DFT results

At the TASK level, tetragonal MgCdHgTe$_3$ [P$\bar{4}$m2] shows a calculated largest gap near E$_F$ of 1.498 eV and a calculated energy gap between occupied and unoccupied states of 1.498 eV.
According to HSE06+D3(BJ), trigonal Bi$_2$InSb$_3$Te$_9$ [P3m1] has a calculated largest gap near E$_F$ of 0.435 eV and a calculated energy gap between occupied and unoccupied states of 0.435 eV.
According to MS0, a neutral sodium-on-iron antisite in trigonal NaAcFeH$_6$ [P3m1] (54-atom cell) has a calculated largest gap near E$_F$ of 1.636 eV and a calculated energy gap between occupied and unoccupied states of 0.000 eV.
According to hybrid DFT (HSE06), potassium replacing strontium in rhombohedral Sr$_3$MoO$_6$ [R$\bar{3}$] (1 in 12) has a calculated largest gap near E$_F$ of 2.372 eV, a calculated energy gap between occupied and unoccupied states of 2.372 eV, a net spin magnetisation per cell of 1 μ_B and a largest single-site spin moment (m$_{max}$) of 0.554 μ_B.